## CdSrSbBr [No. 166]
r2SCAN+rVV10 results
layer thickness between outermost nuclei: 10.89 Å
layer strain when freed: -1.2 %
layer spacing in the crystal: 13.10 Å
shortest contact between layers: 3.69 Å